Simulation summary

| Compound | Space group | Case | Functional | Computed Eg [eV] | measured |
|---|---|---|---|---|---|
| Ag1 Hg2 Sc1 Se4 | I-42m | - | GW (G0W0 from HSE06) | 1.7 | - |
| Chevrel-phase Mo3S4 | - | - | hybrid DFT (HSE06) | 0.0 | band gap 0 eV (Mo6PbS8 type, a metal, no gap) |
| Hf1 Se2 Te2 Ti1 | Pm | ε_biax = +0.5% in the (100) plane | vdW-DF-C09 | 0.0 | - |
| Ag1 Al1 Te2 | Ibam | - | DD-RSH-CAM with spin-orbit coupling | 1.5 | Ag1 Al1 Te2 (chalcopyrite, I-42d): band gap 2.27 eV (300 K) |